Calculated properties

r²SCAN+rVV10 run on monoclinic K1 Se3 Si1 Tl1 (C2/m) finished: hole effective mass along [010] = 0.52 m₀, hole effective mass along a = 2.1 m₀, effective mass of holes along c* = 3.5 m₀
r²SCAN+rVV10 run on monoclinic K3 Te6 Tl1 U2 (C2/m) finished: average volume per atom = 37.2 A^3/atom